Calculated properties

| Crystal | Symmetry | Case | Method | Result | observed |
|---|---|---|---|---|---|
| Ag4IrMg5 | P4/mmm, tetragonal | - | r²SCAN | distance to the convex hull 2 meV per atom; cohesive energy Ec 2.96 eV per atom; DOS at EF 0.29 per eV per atom; Sommerfeld parameter γ from the bare DOS at EF 6.9 mJ/(mol K²); ρ 7.16 g cm⁻³; formation energy per atom including spin-orbit coupling -0.243 eV per atom | - |
| CuCr2C | Pmmn, orthorhombic | - | PBEsol+DMFT | electronic specific heat coefficient 13.548 mJ/(mol K²) | - |
| Al3ZnSr2 | Cm, monoclinic | - | r²SCAN | distance to the convex hull 13 meV per atom; cohesive energy Ec 2.93 eV per atom; DOS at EF 0.37 per eV per atom; Sommerfeld parameter γ from the bare DOS at EF 5.28 mJ/(mol K²); ρ 3.61 g cm⁻³ | - |
| CsH2TeCl8 | P-1, triclinic | - | r²SCAN+rVV10 | distance to the convex hull 31 meV per atom; cohesive energy Ec 2.51 eV per atom; DOS at EF 0.70 per eV per atom; Sommerfeld parameter γ from the bare DOS at EF 19.8 mJ/(mol K²); ρ 2.95 g cm⁻³; formation energy per atom including spin-orbit coupling -0.965 eV per atom | - |
| Al3AgPd12 | P4/mmm, tetragonal | - | r²SCAN | distance to the convex hull 49 meV per atom; cohesive energy Ec 4.39 eV per atom; DOS at EF 0.79 per eV per atom; Sommerfeld parameter γ from the bare DOS at EF 29.6 mJ/(mol K²); ρ 10.32 g cm⁻³ | - |
| Mo4ErNa5O16 | I4_1/a, tetragonal | - | r²SCAN | Cv (T = 50 K) 99 J/(mol K); Cv (T = 100 K) 252 J/(mol K); Cv (T = 200 K) 416 J/(mol K); Cv (T = 298 K) 497 J/(mol K); Cv (T = 600 K) 595 J/(mol K); Cv (T = 1000 K) 627 J/(mol K) | - |
| Ir4Ni | I4/m, tetragonal | - | r²SCAN | distance to the convex hull 17 meV per atom; cohesive energy Ec 6.62 eV per atom; DOS at EF 1.01 per eV per atom; Sommerfeld parameter γ from the bare DOS at EF 11.95 mJ/(mol K²); ρ 20.23 g cm⁻³; formation energy per atom including spin-orbit coupling -0.001 eV per atom | - |
| BiI3 | P-31m, trigonal | - | r²SCAN+rVV10 | Cv (T = 50 K) 69.2 J/(mol K); Cv (T = 100 K) 89.6 J/(mol K); Cv (T = 200 K) 97.2 J/(mol K); Cv (T = 298 K) 98.4 J/(mol K); Cv (T = 600 K) 99.6 J/(mol K); Cv (T = 1000 K) 99.6 J/(mol K) | BiI3 (R-3): heat capacity = 105.6 J/(mol K) (298 K) |
| Pd2Ta | Cmcm, orthorhombic | biaxially strained by -0.8% in the (001) plane | PBEsol+DMFT | electronic specific heat coefficient 3.432 mJ/(mol K²) | - |
| Nb4N5 | I4/m, tetragonal | - | r²SCAN, harmonic | ratio of the frequencies just above and just below the lowest phonon gap in r2SCAN (1 for a gapless spectrum) 1.19; zero-point energy EZP from r2SCAN phonons 69.9 meV per atom; r2SCAN vibrational entropy at 298 K 160.2 J/(mol K) | - |
| Hf2Mo4Ga3C3 | C2/c | - | r²SCAN | distance to the convex hull 54 meV per atom; cohesive energy Ec 5.98 eV per atom; DOS at EF 0.46 per eV per atom; Sommerfeld parameter γ from the bare DOS at EF 13.1 mJ/(mol K²); ρ 9.75 g cm⁻³; formation energy per atom including spin-orbit coupling -0.432 eV per atom | - |
| ReCuBr6 | C2/m, monoclinic | - | r²SCAN+rVV10 | distance to the convex hull 29 meV per atom; cohesive energy Ec 3.00 eV per atom; DOS at EF 0.35 per eV per atom; Sommerfeld parameter γ from the bare DOS at EF 6.64 mJ/(mol K²); ρ 5.61 g cm⁻³; formation energy per atom including spin-orbit coupling -0.366 eV per atom | - |
| Ni2La | P6/mmm, hexagonal | - | r²SCAN | distance to the convex hull 13 meV per atom; cohesive energy Ec 4.68 eV per atom; DOS at EF 0.43 per eV per atom; Sommerfeld parameter γ from the bare DOS at EF 3.06 mJ/(mol K²); ρ 7.41 g cm⁻³ | Ni2La (phase not stated): Sommerfeld coefficient = 12.519 mJ/(mol K²) (low-temperature heat capacity) |
| Fe2Cs3I8 | C2/m, monoclinic | - | r²SCAN+U+rVV10 | distance to the convex hull 52 meV per atom; DOS at EF 0.20 per eV per atom; Sommerfeld parameter γ from the bare DOS at EF 6.1 mJ/(mol K²); ρ 4.25 g cm⁻³; formation energy per atom including spin-orbit coupling -0.994 eV per atom | - |
| CrMo2W2N5 | P3m1, trigonal | P3m1 ordered phase, 9% dissimilar pairs | PBEsol+DMFT | electronic specific heat coefficient 39.86 mJ/(mol K²) | - |
| Zn5VHf6 | Cmmm, orthorhombic | (010) slab, film thickness 6.9 Å | PBEsol+DMFT | electronic specific heat coefficient 36.25 mJ/(mol K²) | - |